Simulation summary

According to rMS-RPBEl, the V_{Pt}[0] defect (site 1 of 5) in HfPt12Sc3 in P4/mmm (32-atom supercell, elemental reference states) (remark: doubtful: it includes the strain energy of another functional's geometry) has a defect formation enthalpy ΔH_f of 2.49 eV.